DFT results

We ran derived from AMSET without the carriers' screening of phonons (r2SCAN's bands fitted to HSE06's, with spin-orbit coupling), and from the phonons' Boltzmann equation (r2SCAN) on ordered Co₂Sn₁.₅Ge₁.₅Te₃ [R3̄] (temperature: 300) and found that its peak n-type ZT at 300 K with the calculated lattice thermal conductivity is 0.30.